Calculated properties

Cr₂Ir₃Zn (P4/mmm, No. 123) by DFT (r2SCAN) => product of resistivity and electron mean free path along the least favourable axis 20.1 ×10⁻¹⁶ Ω m²
Ba₅Ga₆ (Cmmm, No. 65) by DFT (r2SCAN) => product of resistivity and electron mean free path along the least favourable axis 408 ×10⁻¹⁶ Ω m²